Simulation summary

| Compound | Functional | Remark | Work of separation [J m-2] |
|---|---|---|---|
| SrAs(10-10) (P-62m) covered by Pt3Te4(0001) (R-3m) | r2SCAN+rVV10 | this method failed a lab check: work of separation | 0.920 |